## K4NiF6 [R-3c]
r2SCAN+U results
K 3p orbital occupancy per atom: 6.0
VBM-referenced center of mass of the occupied K 3p partial DOS: -10.77 eV
Ni 3d orbital occupancy per atom: 8.2
VBM-referenced center of mass of the occupied Ni 3d partial DOS: -1.43 eV
F 2p orbital occupancy per atom: 5.8
VBM-referenced center of mass of the occupied F 2p partial DOS: -1.98 eV

## NaTl3Th2Te6 [C2/m, #12]
r2SCAN+rVV10 results
Te 5s orbital occupancy per atom: 1.7
VBM-referenced center of mass of the occupied Te 5s partial DOS: -10.53 eV
Te 5p orbital occupancy per atom: 4.5
VBM-referenced center of mass of the occupied Te 5p partial DOS: -2.04 eV

## Zr6GaBi2 [P-62m]
DFT (r2SCAN) results
Bi 6s orbital occupancy per atom: 1.6
occupied Bi 6s band center relative to the Fermi level: -11.77 eV
Bi 6p orbital occupancy per atom: 3.6
occupied Bi 6p band center relative to the Fermi level: -3.50 eV

## Sr2Ir3PtGa4 [P-4m2, #115]
DFT (r2SCAN) results
Ga 4p orbital occupancy per atom: 2.2
occupied Ga 4p band center relative to the Fermi level: -3.40 eV

## Y10Bi3Te3 [P-62m, #189]
r2SCAN+rVV10 results
Te 5s orbital occupancy per atom: 1.6
occupied Te 5s band center relative to the Fermi level: -12.84 eV
Te 5p orbital occupancy per atom: 4.3
occupied Te 5p band center relative to the Fermi level: -4.65 eV

## Ir3InAl2 [P4/mmm]
DFT (r2SCAN) results
Ir 5d orbital occupancy per atom: 8.2
occupied Ir 5d band center relative to the Fermi level: -3.22 eV
In 5s orbital occupancy per atom: 0.9
occupied In 5s band center relative to the Fermi level: -7.40 eV
In 5p orbital occupancy per atom: 2.1
occupied In 5p band center relative to the Fermi level: -4.71 eV

## PtC10N2H10Cl2 [P-1, #2]
r2SCAN+rVV10 results
C 2p orbital occupancy per atom: 2.9
VBM-referenced center of mass of the occupied C 2p partial DOS: -5.42 eV
Cl 3p orbital occupancy per atom: 5.5
VBM-referenced center of mass of the occupied Cl 3p partial DOS: -2.19 eV

## LaRhAu2 [C2/c, #15]
DFT (r2SCAN) results
Au 5d orbital occupancy per atom: 9.6
occupied Au 5d band center relative to the Fermi level: -4.54 eV

## Cs(UO2)2(C2O4)2(OH)·H2O [P21/m]
r2SCAN+U results
Cs 5p orbital occupancy per atom: 6.0
VBM-referenced center of mass of the occupied Cs 5p partial DOS: -5.35 eV
U 6d orbital occupancy per atom: 1.7
VBM-referenced center of mass of the occupied U 6d partial DOS: -3.50 eV
U 5f orbital occupancy per atom: 2.6
VBM-referenced center of mass of the occupied U 5f partial DOS: -1.80 eV

## Co2ZnGa [P4/mmm, #123]
DFT (r2SCAN) results
Ga 4p orbital occupancy per atom: 2.7
occupied Ga 4p band center relative to the Fermi level: -4.13 eV

## BaP3 [C2/m, #12]
DFT (r2SCAN) results
Ba 5p orbital occupancy per atom: 6.0
VBM-referenced center of mass of the occupied Ba 5p partial DOS: -14.09 eV
P 3p orbital occupancy per atom: 3.8
VBM-referenced center of mass of the occupied P 3p partial DOS: -4.25 eV

## Sr2Cu(PO4)2 [C2/m, #12]
DFT (r2SCAN) results
Cu 3d orbital occupancy per atom: 9.2
VBM-referenced center of mass of the occupied Cu 3d partial DOS: -1.97 eV
P 3p orbital occupancy per atom: 1.0
VBM-referenced center of mass of the occupied P 3p partial DOS: -5.27 eV
O 2p orbital occupancy per atom: 5.1
VBM-referenced center of mass of the occupied O 2p partial DOS: -3.06 eV

## Yb3Ni7B2 [P6_3/mmc, #194]
DFT (r2SCAN) results
B 2p orbital occupancy per atom: 2.6
occupied B 2p band center relative to the Fermi level: -4.36 eV

## Ag2Zn3Ga3 [C2/m, #12]
DFT (r2SCAN) results
Ga 4p orbital occupancy per atom: 2.7
occupied Ga 4p band center relative to the Fermi level: -3.97 eV

## SrZnGa2Al [I-4m2, #119]
DFT (r2SCAN) results
Al 3p orbital occupancy per atom: 2.4
occupied Al 3p band center relative to the Fermi level: -3.59 eV

## Gd6BCl12 [R-3, #148]
r2SCAN+rVV10 results
Gd 5d orbital occupancy per atom: 1.6
VBM-referenced center of mass of the occupied Gd 5d partial DOS: -4.30 eV
Gd 4f orbital occupancy per atom: 7.1
VBM-referenced center of mass of the occupied Gd 4f partial DOS: -6.14 eV
B 2p orbital occupancy per atom: 2.7
VBM-referenced center of mass of the occupied B 2p partial DOS: -1.42 eV

## Sr2Ca3Si7 [P-62m]
DFT (r2SCAN) results
Si 3p orbital occupancy per atom: 3.4
occupied Si 3p band center relative to the Fermi level: -3.13 eV

## LaPtAg [Pmma, #51]
DFT (r2SCAN) results
Ag 4d orbital occupancy per atom: 9.8
occupied Ag 4d band center relative to the Fermi level: -4.86 eV

## C18H18Cl2N2 [P2_1/c, #14]
r2SCAN+rVV10 results
C 2p orbital occupancy per atom: 2.8
VBM-referenced center of mass of the occupied C 2p partial DOS: -4.85 eV
H 1s orbital occupancy per atom: 0.7
VBM-referenced center of mass of the occupied H 1s partial DOS: -5.15 eV
N 2p orbital occupancy per atom: 3.5
VBM-referenced center of mass of the occupied N 2p partial DOS: -3.61 eV

## C5H12F5N2P [Cc]
r2SCAN+rVV10 results
N 2p orbital occupancy per atom: 3.1
VBM-referenced center of mass of the occupied N 2p partial DOS: -4.76 eV
F 2p orbital occupancy per atom: 5.6
VBM-referenced center of mass of the occupied F 2p partial DOS: -4.96 eV

## NaNpH2Cl8 [P-1, #2]
r2SCAN+rVV10 results
Np 6d orbital occupancy per atom: 2.4
Np 5f orbital occupancy per atom: 3.8
VBM-referenced center of mass of the occupied Np 5f partial DOS: -1.25 eV
H 1s orbital occupancy per atom: 0.4
VBM-referenced center of mass of the occupied H 1s partial DOS: -5.51 eV
Cl 3p orbital occupancy per atom: 5.3

## CaLa3Rh2Si6 [P6/mmm, #191]
DFT (r2SCAN) results
La 5d orbital occupancy per atom: 2.1
occupied La 5d band center relative to the Fermi level: -2.52 eV
La 4f orbital occupancy per atom: 0.2
occupied La 4f band center relative to the Fermi level: -1.71 eV
Rh 4d orbital occupancy per atom: 8.4
occupied Rh 4d band center relative to the Fermi level: -2.51 eV

## FrGa3I8 [C2/m, #12]
r2SCAN+rVV10 results
Ga 4s orbital occupancy per atom: 1.4
VBM-referenced center of mass of the occupied Ga 4s partial DOS: -5.43 eV
Ga 4p orbital occupancy per atom: 1.6
I 5p orbital occupancy per atom: 5.2
VBM-referenced center of mass of the occupied I 5p partial DOS: -1.91 eV

## K2TiTe2S [C2/c]
r2SCAN+rVV10 results
K 3p orbital occupancy per atom: 6.0
VBM-referenced center of mass of the occupied K 3p partial DOS: -14.06 eV
Ti 3d orbital occupancy per atom: 2.7
VBM-referenced center of mass of the occupied Ti 3d partial DOS: -2.35 eV
Te 5s orbital occupancy per atom: 1.8
VBM-referenced center of mass of the occupied Te 5s partial DOS: -10.49 eV